formula; space group; theory; remark; net magnetic moment per f.u. [μB]
Eu2PtCuAl4; Pm; PBEsol; another spin order may be lower; 14.01
orthorhombic NbWTe₄; Pmn2₁, no. 31; r2SCAN+rVV10; -; 0.00
tetragonal Zn₂ZrO₄; P4₃22, no. 95; HSE06; -; 0.00
orthorhombic RhSiTe; Pbca, no. 61; r²SCAN; -; 0.00
trigonal GaIr₂O₆; P321, no. 150; r²SCAN; the magnetic order is undecided; 0.00
Tl2PdSe2; Pm-3m; HSE06; -; 0.00
tetragonal HgBeO₂; P4₂/mmc, no. 131; r2SCAN+rVV10; -; 0.00
tetragonal Mn₂NiCuBi₂; P-4m2, no. 115; PBEsol; another spin order may be lower; 8.72
trigonal Na₄Ti₅O₁₂; -; r²SCAN; -; 0.00
SrSeBr; P21/c; r²SCAN; -; 0.00
Li5Ta24Se49; P3m1; r2SCAN+rVV10; the magnetic order is undecided; 5.86
Heusler Ir₂MnGa; -; r²SCAN; -; 0.00